Computed values

## Sr2CN2F2 (space group P-3m1), +0.5% uniaxial strain along [1-100]
HSE06 hybrid DFT results
lowest zone-center optical phonon frequency (negative if imaginary): 72.01 cm⁻¹

## ZrSn2Se6 (space group C2/m)
r²SCAN+D3(BJ) results
lowest zone-center optical phonon frequency (negative if imaginary): 24.61 cm⁻¹

## KNaZn2Sb2 (space group P-3m1)
SOGGA results
lowest zone-center optical phonon frequency (negative if imaginary): 40.76 cm⁻¹

## K2Li3I5 (space group C2/m)
DFT (PBEsol) results
lowest zone-center optical phonon frequency (negative if imaginary): 34.94 cm⁻¹
mean electronic dielectric constant ε∞: 3.446
static refractive index n(0) averaged over directions: 1.856

## Na2K3Br5 (space group C2/m)
MACE-MPA-0 (machine-learned potential) results
lowest zone-center optical phonon frequency (negative if imaginary): 36.42 cm⁻¹

## LiScRhPt (space group F-43m)
PET-MAD-S 1.6 (machine-learned potential) results
lowest zone-center optical phonon frequency (negative if imaginary): 139.0 cm⁻¹

## D1a WNi4, -2.4% [110] uniaxial strain
r2SCAN meta-GGA results
lowest zone-center optical phonon frequency (negative if imaginary): 180.2 cm⁻¹

## Bi2O2ClBr, 2D slab
r2SCAN meta-GGA results
lowest zone-center optical phonon frequency (negative if imaginary): 58.63 cm⁻¹

## Sn3Si5GeC3 (space group Cm), (001)-plane biaxial strain: -1.5%
PET-OMAD-S (machine-learned potential) results
lowest zone-center optical phonon frequency (negative if imaginary): 90.33 cm⁻¹

## PdCu4Sb (space group F-43m), under 4 GPa pressure
HSE06 hybrid DFT results
lowest zone-center optical phonon frequency (negative if imaginary): 40.40 cm⁻¹

## Ca2GaAl (space group R3m), lattice parameters set to Ba2GaAl values
HSE06+D3(BJ) results
remark: doubtful: differences from other cells or methods may come from unequal k-meshes, smearings or other settings
lowest zone-center optical phonon frequency (negative if imaginary): 50.17 cm⁻¹

## MgTi2Ir3 (space group P4/mmm)
DFT (PBEsol) results
lowest zone-center optical phonon frequency (negative if imaginary): 75.99 cm⁻¹

## In3Al2P3As2 (space group Imm2), -1% biaxial strain in the (001) plane
PET-MAD-S 1.6 (machine-learned potential) results
lowest zone-center optical phonon frequency (negative if imaginary): 47.89 cm⁻¹

## AuTlBr4 (space group C2/m)
rVV10 results
lowest zone-center optical phonon frequency (negative if imaginary): 34.98 cm⁻¹

## Al5As3Se3 (space group Pmm2)
r2SCAN meta-GGA results
lowest zone-center optical phonon frequency (negative if imaginary): 53.12 cm⁻¹
lattice thermal conductivity (κxx + κyy + κzz)/3 at 300 K: 16.23 W/(m K)
lattice thermal conductivity (κxx + κyy + κzz)/3 at 300 K with one isotope per element: 17.09 W/(m K)

## InMnVBr6 (space group P312)
DFT (PBEsol) results
lowest zone-center optical phonon frequency (negative if imaginary): 35.59 cm⁻¹

## MgLa2Y (space group C2/m)
DFT (PBEsol) results
remark: doubtful: it relaxed to a cell whose proportions differ from the given one's by over 8%
lowest zone-center optical phonon frequency (negative if imaginary): 64.48 cm⁻¹

## rhombohedral KNbO3 (space group R3m), (11-20)-plane biaxial strain: +2%
r²SCAN+D3(BJ) results
lowest zone-center optical phonon frequency (negative if imaginary): 167.4 cm⁻¹
mean electronic dielectric constant ε∞: 4.742
static refractive index n(0) averaged over directions: 2.178
experiment: unstrained KNbO3 (Amm2): electronic permittivity 4.69, refractive index 2.21 (single crystal)

## C3H5Cl5NNb (space group Pna21)
r²SCAN+D3(BJ) results
lowest zone-center optical phonon frequency (negative if imaginary): 19.98 cm⁻¹

## Hf3Te2 (space group I4/mmm), (001)-plane biaxial strain: +0.75%
r²SCAN+D3(BJ) results
lowest zone-center optical phonon frequency (negative if imaginary): 58.84 cm⁻¹

## TiCoAl (space group P63/mmc)
SevenNet-l3i5 (machine-learned potential) results
lowest zone-center optical phonon frequency (negative if imaginary): 54.40 cm⁻¹

## Sc6TeSe12 (space group R-3)
DFT (PBEsol) results
lowest zone-center optical phonon frequency (negative if imaginary): 53.76 cm⁻¹

## MgCo4Ga3 (space group P4/mmm)
MACE-MPA-0 (machine-learned potential) results
lowest zone-center optical phonon frequency (negative if imaginary): 120.7 cm⁻¹

## Ga4AlP2As3 (space group R3m)
r2SCAN meta-GGA results
lowest zone-center optical phonon frequency (negative if imaginary): 48.66 cm⁻¹
lattice thermal conductivity (κxx + κyy + κzz)/3 at 300 K: 32.66 W/(m K)
phonon thermal conductivity perpendicular to the c-axis at 300 K: 37.89 W/(m K)
lattice thermal conductivity (κxx + κyy + κzz)/3 at 300 K with one isotope per element: 33.34 W/(m K)